With r²SCAN+rVV10, we obtain for C20H18 (space group C2) an energy above hull of 155 meV/atom, a cohesive energy of 5.16 eV/atom and a density of 1.30 g/cm³.
Calculations on triclinic Ba8Fe8O21 (space group P1) with r²SCAN+U yield an electron density of states mass of 4.3 m_e, an effective density of conduction states at 300 K of 2.3e+20 per cm³, a distance to the next conduction band of its spin of 1.16 eV, a distance to the conduction bottom of the other spin of 0.04 eV, a hole mass of 1.6 m_e and a hole density of states mass of 1.3 m_e.